{"compound": "As2Se2S(201) surface", "space_group": "C2/m, #12", "method": "r2SCAN+rVV10", "surface energy [J/m²]": 0.2}
{"compound": "SiB6", "space_group": "R-3m, #166", "method": "r2SCAN", "formation energy [eV per atom]": 0.0, "experimental value": "SiB6 (phase not stated): formation enthalpy -122 kJ/mol"}
{"compound": "RuCd8In15Ge8As32", "space_group": "I-4, #82", "method": "r2SCAN+rVV10", "largest atomic moment [μB]": 0.24, "magnetisation [T]": 0.00, "size of the spin polarisation at Fermi level [%]": 0.00, "lead of parallel spins over the best other order [meV per magnetic atom]": -4}
{"compound": "NaHf2N3", "space_group": "P-3m1, #164", "method": "r2SCAN", "lowest optical phonon at the zone centre (negative if imaginary) [cm⁻¹]": 68.83}
{"compound": "amorphous Hf62Sc24Al14 oxide", "method": "r2SCAN", "remark": "a learned potential made the glass", "static dielectric constant": 17.699}
{"compound": "cubic LuPd(111) on a monoclinic BiSe2(100) substrate", "method": "r2SCAN+rVV10", "remark": "this method failed a lab check: work of separation", "work of separation [J/m²]": 3.35}
{"compound": "marcasite-type RuSb2(001) surface", "space_group": "Pnnm, #58", "system": "top layer RuSb2, then RuSb2, from the bulk band edges", "method": "HSE06", "surface ionization energy [eV]": 4.5}
{"compound": "KCeO2", "space_group": "R-3m, #166", "method": "r2SCAN+U", "electron mass (in the ab plane) [m_e]": 0.98, "electron mass (along c) [m_e]": 0.71}
{"compound": "Sr2BN2Cl", "space_group": "Pnma, #62", "system": "p-type transport", "method": "HSE06+SOC", "Seebeck coefficient at 900 K (doping 1e+18 per cm³) [μV/K]": 800, "Seebeck coefficient at 900 K (doping 1e+19 per cm³) [μV/K]": 601, "Seebeck coefficient at 900 K (doping 1e+20 per cm³) [μV/K]": 403, "Seebeck coefficient at 900 K (doping 1e+21 per cm³) [μV/K]": 206}
{"compound": "La5IrSi2", "space_group": "Pnma, #62", "method": "r2SCAN", "states at the Fermi level [per eV per atom]": 0.65}
{"compound": "CsCl-type RuAl", "method": "BEEF-vdW, with its ensemble's spread", "formation energy [eV per atom]": -0.7, "experimental value": "formation enthalpy -120 kJ/mol, or -0.64 eV/atom"}
{"compound": "cubic LiCl(100)/cubic Cs2PtCl6(100) stack", "method": "r2SCAN+rVV10 with HSE06 band edges", "valence offset (film less substrate) [eV]": -1.08, "conduction offset (film less substrate) [eV]": 3.66}
{"compound": "Y6RhP2S3", "space_group": "C2/m", "method": "r2SCAN", "wavelength (dip in reflectance) [nm]": 700, "reflectance (dip in reflectance) [%]": 28}
{"compound": "K5BiO5", "space_group": "C2/c, #15", "method": "r2SCAN", "calculated band gap [eV]": 2.0}
{"compound": "Sc5HfAu4", "space_group": "P4/mmm, #123", "method": "PBEsol", "remark": "without LO-TO splitting", "highest zone-center phonon frequency [cm⁻¹]": 239}
{"compound": "CdPuCl6", "space_group": "C2/m", "method": "r2SCAN+rVV10", "band centre from the valence band top (filled shells, Cl 3p) [eV]": -1.76}
{"compound": "MnTiO3", "space_group": "C2/m, #12", "method": "r2SCAN+U", "electron density of states mass [m_e]": 4.1, "effective density of conduction states at 300 K [per cm³]": 2.1e+20, "distance to the next conduction band of its spin [eV]": 0.18, "hole mass [m_e]": 6.3, "hole density of states mass [m_e]": 8.3, "effective density of valence states at 300 K [per cm³]": 6e+20}
{"compound": "Sr2Ir3Zn2", "space_group": "C2/m", "method": "r2SCAN", "electrons per atom (filled shells, Ir 5d)": 8.3, "band centre from the Fermi level (filled shells, Ir 5d) [eV]": -2.74, "electrons per atom (filled shells, Zn 3d)": 10, "band centre from the Fermi level (filled shells, Zn 3d) [eV]": -7.22}
{"compound": "KTlGeTe3", "space_group": "P-1, #2", "method": "r2SCAN+rVV10", "nearest neighbours (Ge–Te) [Å]": 2.55, "nearest neighbours (Tl–Te) [Å]": 3.23, "nearest neighbours (K–Te) [Å]": 3.53}
{"compound": "RbAcTe2O8", "space_group": "C2/m", "method": "r2SCAN", "energy above hull [meV/atom]": 0.0, "cohesive energy [eV/atom]": 4.47, "density [g/cm³]": 6.11, "formation energy with spin-orbit coupling [eV/atom]": -1.825}
{"compound": "ScZn11Al", "space_group": "C2/m, #12", "method": "r2SCAN", "absorption of a small sphere in water (400 to 700 nm) [μm²/μm³]": 7.2, "absorption of a small sphere in water (700 to 1350 nm) [μm²/μm³]": 3.3}
{"compound": "melt-quenched amorphous Ta0.67Bi0.17Si0.16Ox", "method": "r2SCAN+rVV10", "remark": "a learned potential made the glass", "electronic dielectric constant": 4.04, "static dielectric constant": 17.2}
{"compound": "K4Y3ScO8", "space_group": "R-3m", "method": "r2SCAN", "electron density of states mass [m_e]": 1.0, "effective density of conduction states at 300 K [per cm³]": 2.6e+19, "distance to the next conduction band [eV]": 0.03, "hole mass [m_e]": 2.2, "hole density of states mass [m_e]": 4.5, "effective density of valence states at 300 K [per cm³]": 2.4e+20}
{"compound": "Zn4MnTe5", "space_group": "Cm, #8", "method": "HSE06", "calculated band gap [eV]": 2.5}